K2CaCd2Te4 [C2/m] / DFT-HSE06 / calculated band gap Eg: 2.1 eV
GaSb0.3125As0.6875/In0.125Ga0.875As0.875Sb0.125 heterojunction on AlAs(001) / HSE06 + SOC / conduction band offset Ec(In0.125Ga0.875As0.875Sb0.125) − Ec(GaAs0.6875Sb0.3125): -0.226 eV / valence band offset Ev(GaAs0.6875Sb0.3125) − Ev(In0.125Ga0.875As0.875Sb0.125): 0.206 eV / calculated bandgap of GaSb0.3125As0.6875: 0.900 eV / calculated bandgap of In0.125Ga0.875As0.875Sb0.125: 0.880 eV
MoFe2Pt3 [P4/mmm] / DFT-PBEsol / mean atomic volume: 14 Å³/atom
zinc-blende AlAs [F-43m, no. 216], V(As)-C(As) associate / DFT-HSE06 / pairing energy (positive means attraction) for C(As)^-1 + V(As)^+3 → (C(As)-V(As))^+2: 1.18 eV / pairing energy (positive means attraction) for C(As)^-1 + V(As)^+1 → (C(As)-V(As))^0: 0.60 eV / pairing energy (positive means attraction) for C(As)^-1 + V(As)^-1 → (C(As)-V(As))^-2: -0.21 eV